Crystal & Space group & Theory & Result \\
\hline
Cd2Hg2ZnTe5 & Cm & vdW-DF2 & cell volume V 770.2 Å³; number of atoms in the cell 20 \\
PbBiTe3 & P-31m & r2SCAN+D3(BJ) & cell volume V (10 atoms) 366.3 Å³ \\